{"formula": "Sr5Ni2Fe2O11", "sg": "I4/mmm", "xc": "r²SCAN+U", "net magnetic moment [μB per formula unit]": 0.00}
{"formula": "MgZn2NiO4", "sg": "Cmmm", "xc": "OFR2", "remark": "another spin order may be lower", "net magnetic moment [μB per formula unit]": 2.0}